CaCuRhF6 (P42nm) | r2SCAN | first-neighbor distance r(Rh–F): 2.02 Å | first-neighbor distance r(Cu–F): 2.11 Å | first-neighbor distance r(Ca–F): 2.22 Å
AgHf2Zn2 (No. 127) | r2SCAN | shortest Zn–Zn bond length: 2.47 Å | first-neighbor distance r(Ag–Zn): 2.62 Å | first-neighbor distance r(Hf–Zn): 2.75 Å
GeOSe (No. 81) | r2SCAN | first-neighbor distance r(Ge–O): 1.76 Å | first-neighbor distance r(Ge–Se): 2.34 Å
Cl8Fe2LiRb (No. 12) | r2SCAN+U+rVV10 | first-neighbor distance r(Fe–Cl): 2.19 Å | first-neighbor distance r(Li–Cl): 2.49 Å | first-neighbor distance r(Rb–Cl): 3.28 Å
Ti8CO4 (P-4m2) | r2SCAN | first-neighbor distance r(Ti–O): 2.04 Å | first-neighbor distance r(Ti–C): 2.09 Å
FeGa4Rh5 (No. 123) | r2SCAN | first-neighbor distance r(Rh–Ga): 2.57 Å | first-neighbor distance r(Fe–Rh): 2.60 Å
Cl4RbSc (No. 60) | r2SCAN+rVV10 | first-neighbor distance r(Sc–Cl): 2.40 Å | first-neighbor distance r(Rb–Cl): 3.21 Å
Ag2F9Fr3 (No. 164) | r2SCAN | first-neighbor distance r(Ag–F): 2.03 Å | first-neighbor distance r(Fr–F): 3.10 Å
Cu8In3Zr (No. 160) | r2SCAN | shortest Cu–Cu bond length: 2.49 Å | first-neighbor distance r(Cu–In): 2.92 Å | first-neighbor distance r(Zr–Cu): 2.92 Å
BaGaIO6 (No. 149) | r2SCAN | first-neighbor distance r(I–O): 1.89 Å | first-neighbor distance r(Ga–O): 1.99 Å | first-neighbor distance r(Ba–O): 2.69 Å
BaCl2H2Sr (No. 99) | r2SCAN | first-neighbor distance r(Sr–H): 2.54 Å | first-neighbor distance r(Ba–H): 2.62 Å | first-neighbor distance r(Sr–Cl): 3.09 Å
Ni3Ir2Ga3 (Cmmm) | r2SCAN | first-neighbor distance r(Ir–Ga): 2.48 Å | first-neighbor distance r(Ni–Ga): 2.55 Å | shortest Ni–Ni bond length: 2.57 Å
La2PtTe (No. 160) | r2SCAN+rVV10 | first-neighbor distance r(La–Pt): 2.97 Å | first-neighbor distance r(La–Te): 3.34 Å
AlLa2Pd6 (No. 166) | r2SCAN | first-neighbor distance r(Pd–Al): 2.48 Å | first-neighbor distance r(La–Pd): 2.97 Å
MgMn4Rh5 (No. 123) | r2SCAN | first-neighbor distance r(Mn–Rh): 2.60 Å | first-neighbor distance r(Mg–Rh): 2.68 Å
Ba3O9W2 (No. 166) | r2SCAN | first-neighbor distance r(W–O): 1.82 Å | first-neighbor distance r(Ba–O): 2.79 Å